r²SCAN+rVV10 predicts that Br3La4S2 [P-3m1] has a reflectance at a wavelength of 450 nm of 21 %, a reflectance at a wavelength of 550 nm of 32 %, a reflectance at a wavelength of 633 nm of 62 % and a reflectance at a wavelength of 650 nm of 67 %. r²SCAN+rVV10 gives CaHfBi2 [R-3m] a reflectance at a wavelength of 450 nm of 38 %, a reflectance at a wavelength of 550 nm of 33 %, a reflectance at a wavelength of 633 nm of 42 % and a reflectance at a wavelength of 650 nm of 45 %.